Compound & Symmetry & Theory & Crystal density [g/cm^3] & Signed distance to the hull of all other phases (positive above) [meV/atom] & Cohesive energy E$_c$ [eV/atom] & Density of states at the Fermi energy [per eV per atom] \\
\hline
La$_2$CuSi$_2$ & C2/m, monoclinic & r2SCAN meta-GGA & 5.73 & 30 & 4.92 & 0.58 \\